Computed values

Compound & Symmetry & Functional & Reflectivity (450 nm) [%] & Reflectivity (550 nm) [%] & Reflectivity (633 nm) [%] & Reflectivity (650 nm) [%] \\
\hline
Ba2RhPt intermetallic & R3m, no. 160 & r²SCAN+rVV10 & 43 & 42 & 44 & 46 \\
barium nickel arsenide BaNi3As2 & C2/m, no. 12 & r2SCAN & 38 & 45 & 46 & 46 \\
ZrV4B2 & Cmmm & r2SCAN & 55 & 54 & 52 & 53 \\
P3SSc6Se2 & C2/m, no. 12 & r2SCAN & 31 & 27 & 24 & 23 \\
TiPtZn2 intermetallic & F-43m, no. 216 & r2SCAN & 43 & 50 & 57 & 58 \\
ordered Hf0.5Ti2.5N2 & C2/m, no. 12 & r2SCAN & 49 & 54 & 57 & 58 \\
Sn4PTe2Se & P2/m & r²SCAN+rVV10 & 70 & 72 & 72 & 72 \\
Y2Pd5Ag intermetallic & I4/mmm, no. 139 & r2SCAN & 57 & 56 & 53 & 53 \\